{"formula": "CuPt2S4", "sg": "P2/m", "case": "point defect V_{S}⁰", "xc": "HSE06", "total magnetic moment change ΔM upon vacancy formation [μ_B]": 0.00}
{"formula": "WAl5", "sg": "P6_322", "case": "600 K", "xc": "r2SCAN", "wavenumber below which vibrational modes carry 50% of the heat current [1/cm]": 87, "wavenumber below which vibrational modes carry 90% of the heat current [1/cm]": 280}
{"formula": "Zr2AuN", "sg": "Cmcm", "xc": "r2SCAN", "C11 [GPa]": 310, "C12 [GPa]": 93.6, "C13 [GPa]": 109, "C22 [GPa]": 306, "C23 [GPa]": 135, "C33 [GPa]": 334}
{"formula": "PbHgZnTe3", "sg": "I4mm", "case": "P = 4 GPa", "xc": "PBEsol", "atomic volume [A^3/atom]": 26.1}
{"formula": "Cs4Rb3NaCl8", "sg": "R-3m", "xc": "r2SCAN+rVV10", "conduction-band density-of-states effective mass [mₑ]": 0.43, "300 K effective density of conduction-band states N_C [cm^-3]": 7.1e+18, "energy offset of the second conduction band from the first [eV]": 0.47, "effective mass of holes [mₑ]": 5.6, "m_dh* [mₑ]": 13, "effective density of states at the valence band edge at room temperature [cm^-3]": 1.1e+21}
{"formula": "Ru4NiGe5", "sg": "C2/m", "xc": "N12", "formation energy from the elements [eV/atom]": -0.37}
{"formula": "Mg2IrAg2", "sg": "I4/mmm", "xc": "r2SCAN", "atomic volume [A^3/atom]": 16.4}
{"formula": "CsCuZrSe3", "sg": "Cmcm", "xc": "r2SCAN", "high-frequency dielectric constant": 8.51}